Calculated properties

ZnLi2Ge in F-43m, on the r2SCAN structure | evGW0 | calculated bandgap energy 0.44 eV
Hf3Zr2VN6 in P3m1 | AM05 | average DOS within approximately ±0.4 eV of the Fermi level 0.421 states/eV per atom
Ac2O5C in Cmcm | r2SCAN + spin-orbit coupling | valence-band spin-splitting energy 0.00 meV | spin-splitting coefficient αVB 0.00 eV Å | energy separation of the spin-split conduction bands 0.00 meV | k-linear conduction-band spin-splitting coefficient 0.00 eV Å
InBiAg2S4 in Pmn21 | r2SCAN+rVV10 | atomic volume 24.9 Å3/atom
GaCr in Cmcm | PBEsol | lowest ω_opt(Γ) (< 0 if imaginary) 55.21 cm⁻¹
PbNi2Ho2 in Cmmm | r2SCAN | ΔSC (no 4f moments) 0.029 meV | superconducting penetration depth λL (4f moments omitted) 50 nm | superconducting coherence length without 4f magnetic moments 2900 nm | electronic specific heat coefficient γ including electron-phonon enhancement 9.4 mJ/(K² mol of formula units) | N_↑(EF) + N_↓(EF) 0.57 per eV per atom | plasma frequency 4.7 eV
Ba3Au4Zn2 in C2/m | r2SCAN | compression modulus 45 GPa
OsLuSr2O6 in P21/c | r2SCAN | Curie–Weiss temperature -291 K
NiSrSi in P4/nmm | HISS | lowest ω_opt(Γ) (< 0 if imaginary) 60.09 cm⁻¹
AgCuPd2 in R3m | r2SCAN | reflectivity for light of wavelength 450 nm 57 % | reflectivity for light of wavelength 550 nm 60 % | reflectivity for light of wavelength 633 nm 62 % | reflectivity for light of wavelength 650 nm 62 %
Ru2CoZrB in P4/mmm | r2SCAN | imaginary part of the dielectric constant due to interband transitions at 0.5 eV 30 | imaginary part of the dielectric constant due to interband transitions at 0.75 eV 27 | imaginary part of the dielectric constant due to interband transitions at 1 eV 19 | imaginary part of the dielectric constant due to interband transitions at 1.25 eV 17 | imaginary part of the dielectric constant due to interband transitions at 1.5 eV 17 | imaginary part of the dielectric constant due to interband transitions at 2 eV 19
YCa8 in I4/mmm | r2SCAN | shear modulus G 9 GPa | E-modulus 23 GPa